compound	symmetry	functional	result
TaAg₃Te₄	P-43m, cubic	r2SCAN+rVV10	conventional cell volume (8 atoms) 257.1 Å³
B2 rhodium aluminide	-	LDA	conventional cell volume 25.85 Å³; number of atoms in the cell 2